Calculated properties

According to r²SCAN+rVV10, trigonal Ca2In2S5 (No. 164) has a DOS effective mass md* of the conduction band of 0.25 m_e, a Nc at 300 K of 3.1e+18 cm^-3, a ΔE to next CB of 0.57 eV, a hole effective mass of 1.3 m_e, a density of states effective mass of holes of 2.8 m_e and an effective density of states in the valence band at 300 K of 1.2e+20 cm^-3.
At the r²SCAN level, Lu2HgS4 (Fd-3m) shows a DOS effective mass md* of the conduction band of 0.13 m_e, a Nc at 300 K of 1.2e+18 cm^-3, a ΔE to next CB of 1.45 eV, a hole effective mass of 0.87 m_e, a density of states effective mass of holes of 2.2 m_e and an effective density of states in the valence band at 300 K of 8.1e+19 cm^-3.
According to r²SCAN+rVV10, hexagonal LaCeH2Br4 (No. 187) has a DOS effective mass md* of the conduction band of 28 m_e, a Nc at 300 K of 3.7e+21 cm^-3, a spacing of the two lowest conduction bands in the spin channel of the CBM of 0.00 eV, a density of states effective mass of holes of 18 m_e, an effective density of states in the valence band at 300 K of 1.9e+21 cm^-3 and a ΔE to next VB (same spin) of 0.00 eV.
At the r²SCAN+U+rVV10 level, monoclinic CsPbFe2Br8 (No. 8) shows a DOS effective mass md* of the conduction band of 19 m_e, a Nc at 300 K of 2.1e+21 cm^-3, a spacing of the two lowest conduction bands in the spin channel of the CBM of 0.00 eV, a hole effective mass of 21 m_e, a density of states effective mass of holes of 7.9 m_e and an effective density of states in the valence band at 300 K of 5.5e+20 cm^-3.
According to r²SCAN, trigonal SrGeWO6 (No. 149) has a DOS effective mass md* of the conduction band of 1.1 m_e, a Nc at 300 K of 2.9e+19 cm^-3, a ΔE to next CB of 1.30 eV, a hole effective mass of 5.5 m_e, a density of states effective mass of holes of 13 m_e and an effective density of states in the valence band at 300 K of 1.2e+21 cm^-3.
According to r²SCAN, monoclinic Na3Tl2InO6 (No. 12) has a DOS effective mass md* of the conduction band of 0.28 m_e, a Nc at 300 K of 3.7e+18 cm^-3, a ΔE to next CB of 3.26 eV, a hole effective mass of 3.8 m_e, a density of states effective mass of holes of 7.5 m_e and an effective density of states in the valence band at 300 K of 5.1e+20 cm^-3.
According to r²SCAN, monoclinic lanthanum(III) molybdate (La2Mo3O12) (No. 15) has a DOS effective mass md* of the conduction band of 7.9 m_e, a Nc at 300 K of 5.6e+20 cm^-3, a ΔE to next CB of 0.00 eV, a hole effective mass of 8.7 m_e, a density of states effective mass of holes of 11 m_e and an effective density of states in the valence band at 300 K of 9e+20 cm^-3.
According to r²SCAN, monoclinic Li3Pb2NpS6 (No. 12) has a DOS effective mass md* of the conduction band of 14 m_e, a Nc at 300 K of 1.3e+21 cm^-3, a spacing of the two lowest conduction bands in the spin channel of the CBM of 0.00 eV, a hole effective mass of 1.6 m_e, a density of states effective mass of holes of 1.7 m_e and an effective density of states in the valence band at 300 K of 5.6e+19 cm^-3.
According to r²SCAN, Th2H2Se3 (Immm) has a DOS effective mass md* of the conduction band of 1.3 m_e, a Nc at 300 K of 3.9e+19 cm^-3, a ΔE to next CB of 0.30 eV, a hole effective mass of 0.35 m_e, a density of states effective mass of holes of 0.44 m_e and an effective density of states in the valence band at 300 K of 7.2e+18 cm^-3.
At the r²SCAN+rVV10 level, monoclinic Sr2SiSe4 (No. 11) shows a DOS effective mass md* of the conduction band of 1.5 m_e, a Nc at 300 K of 4.7e+19 cm^-3, a ΔE to next CB of 0.04 eV, a hole effective mass of 0.77 m_e, a density of states effective mass of holes of 1.1 m_e and an effective density of states in the valence band at 300 K of 3.1e+19 cm^-3.
At the r²SCAN+U level, monoclinic CaCo(SO4)2 (No. 12) shows a DOS effective mass md* of the conduction band of 36 m_e, a Nc at 300 K of 5.5e+21 cm^-3, a spacing of the two lowest conduction bands in the spin channel of the CBM of 0.97 eV, a hole effective mass of 28 m_e, a density of states effective mass of holes of 14 m_e and an effective density of states in the valence band at 300 K of 1.2e+21 cm^-3.
According to r²SCAN+rVV10, orthorhombic Rb5AsS4Cl2 (No. 38) has a DOS effective mass md* of the conduction band of 2.1 m_e, a Nc at 300 K of 7.8e+19 cm^-3, a ΔE to next CB of 1.59 eV, a hole effective mass of 3.6 m_e, a density of states effective mass of holes of 4.6 m_e and an effective density of states in the valence band at 300 K of 2.5e+20 cm^-3.